Computed values

Cu2CoAl3 (P4/mmm) by PBEsol -> mean atomic volume 12.3 Å3/atom
P21/c HfO2(11-1) on F-43m CdTe(100) by r2SCAN+rVV10 with HSE06 band edges -> Ev(film) - Ev(substrate) -3.21 eV, Ec(film) - Ec(substrate) 1.17 eV
monoclinic Ba6Bi2SbAt3 (C2/m, #12), 121Sb Mössbauer spectroscopy by r2SCAN+rVV10 -> Sb IS vs. InSb 1.14 mm/s, Sb quadrupole coupling constant -1.98 mm/s, Sb-site Vzz 4.51 ×10²¹ V/m², EFG asymmetry (Sb) 0.01
tetragonal Ni12Al4C (P4/mmm, #123) by r2SCAN -> compression modulus 202 GPa